Computed values

| Formula | Symmetry | Functional | Energy above the hull (EAH) [meV per atom] | Cohesive energy per atom [eV per atom] | Total DOS at the Fermi energy [per eV per atom] | Band-structure Sommerfeld coefficient γ_band [mJ/(mol K²)] | D_calc [g/cc] | E_form (SOC) [eV per atom] |
|---|---|---|---|---|---|---|---|---|
| AgAu2Pd | Fm-3m, cubic | r²SCAN | 31 | 3.54 | 0.27 | 2.56 | 14.97 | -0.087 |
| Pd8Sb2P | C2/m | r²SCAN | 36 | 4.19 | 0.38 | 9.9 | 10.55 | -0.428 |
| Au5Ga | Cmmm | r²SCAN | 49 | 3.35 | 0.28 | 3.96 | 16.91 | -0.032 |
| In8GaSn6 | R-3 | r²SCAN | 111 | 2.66 | 0.40 | 14.0 | 6.83 | 0.113 |